First-principles data

At the r²SCAN level, glassy W60Si40 (at.%) (remark: a learned potential made the glass) shows a states at Fermi level of 0.49 per eV per atom and a bare Sommerfeld coefficient of 1.4 ×10⁻⁴ k_B/K per atom.

According to r²SCAN, a-Mo61Cu23Al16 (at.%) (remark: a learned potential made the glass; some cells are partly ordered) has a states at Fermi level of 0.63 per eV per atom and a bare Sommerfeld coefficient of 1.8 ×10⁻⁴ k_B/K per atom.

According to r²SCAN, Sm3Rh (Pnma) has a states at Fermi level of 0.94 per eV per atom, an unenhanced Sommerfeld coefficient of 8.84 mJ/(mol K²), a density of 8.07 g/cm³ and a net moment without 4f moments of 0.44 μB per formula unit.

According to r²SCAN, a-Mg56Cu23P21 (at.%) (remark: a learned potential made the glass; the alloy has partly unmixed) has a states at Fermi level of 0.21 per eV per atom and a bare Sommerfeld coefficient of 0.58 ×10⁻⁴ k_B/K per atom.

At the r²SCAN level, SmCuCd (P-62m) shows a states at Fermi level of 0.73 per eV per atom, an unenhanced Sommerfeld coefficient of 5.16 mJ/(mol K²) and a density of 8.41 g/cm³.

According to r²SCAN, a-Ti53Cu15Si32 (at.%) (remark: a learned potential made the glass) has a states at Fermi level of 0.74 per eV per atom and a bare Sommerfeld coefficient of 2.0 ×10⁻⁴ k_B/K per atom.

At the r²SCAN level, a-Zr51Ca28Ti16P5 (at.%) (remark: a learned potential made the glass; the alloy has partly unmixed) shows a states at Fermi level of 1.1 per eV per atom and a bare Sommerfeld coefficient of 3.0 ×10⁻⁴ k_B/K per atom.

According to r²SCAN, glassy W67N33 (at.%) (remark: a learned potential made the glass) has a states at Fermi level of 0.45 per eV per atom and a bare Sommerfeld coefficient of 1.3 ×10⁻⁴ k_B/K per atom.